Computed values

- Ba24Mn7O36(AsO4) [No. 44]: r²SCAN+U (remark: the magnetic order is undecided) net magnetic moment per formula unit 2.00 μB
- ErCuIn [No. 189]: r2SCAN (remark: 4f moments left out) net magnetic moment per formula unit 0.00 μB